tetragonal Ge3 La1 Os1 (space group #107) was studied in DFT-r2SCAN, where its average interband ε<sub>2</sub> from 800 to 2500 nm equals 20.9, its average C<sub>abs</sub>/V of a small sphere in water (λ = 700–1350 nm) equals 4.2 μm² per μm³ and its average C<sub>abs</sub>/V of a small sphere in water (λ = 400–700 nm) equals 12.5 μm² per μm³. monoclinic Ca8 Fe2 Mn1 N8 (space group #12) was studied in DFT-r2SCAN, where its average interband ε<sub>2</sub> from 800 to 2500 nm equals 5.7, its average C<sub>abs</sub>/V of a small sphere in water (λ = 700–1350 nm) equals 6.7 μm² per μm³ and its average C<sub>abs</sub>/V of a small sphere in water (λ = 400–700 nm) equals 8.4 μm² per μm³.